Calculated properties

DFT (r2SCAN) predicts that the tungsten beryllium boride WBeB in #194 has a direction-averaged CLTE at 300 K (full QHA with r2SCAN) of 6.2 ppm/K and a r²SCAN fraction of the positive part of CTE(300 K) compensated by modes with γ_i < 0 of 0.00 %.
DFT (r2SCAN) gives TlBaO3 in Imma a direction-averaged CLTE at 300 K (full QHA with r2SCAN) of 16.9 ppm/K and a r²SCAN fraction of the positive part of CTE(300 K) compensated by modes with γ_i < 0 of 0.00 %.
DFT (r2SCAN) predicts that the Gd-Ni-Al compound GdNiAl2 in #63 has a direction-averaged CLTE at 300 K (full QHA with r2SCAN) of 9.9 ppm/K, a r²SCAN coefficient of thermal expansion along the direction of lowest expansion at 300 K of 4.4 ppm/K and a highest linear thermal expansivity over all directions at 300 K from r2SCAN of 12.3 ppm/K.
DFT (r2SCAN) predicts that the calcium copper silicide CaCu2Si in #14 has a direction-averaged CLTE at 300 K (full QHA with r2SCAN) of 16.4 ppm/K and a r²SCAN fraction of the positive part of CTE(300 K) compensated by modes with γ_i < 0 of 0.00 %.
DFT (r2SCAN) predicts that Zn2BeGeP2Se2 in #115 has a direction-averaged CLTE at 300 K (full QHA with r2SCAN) of 7.4 ppm/K and a r²SCAN fraction of the positive part of CTE(300 K) compensated by modes with γ_i < 0 of 4 %.
Experiment gives ThC2 (α, C2/c) a linear thermal expansion coefficient of 8.46 10⁻⁶/K. DFT (r2SCAN) predicts that ThC2 (thorium dicarbide) in #139 has a direction-averaged CLTE at 300 K (full QHA with r2SCAN) of 7.6 ppm/K, a r²SCAN fraction of the positive part of CTE(300 K) compensated by modes with γ_i < 0 of 0.00 % and a thermal pressure slope ΔP_th/ΔT from 300 to 1000 K (r2SCAN) of 3.48 MPa/K.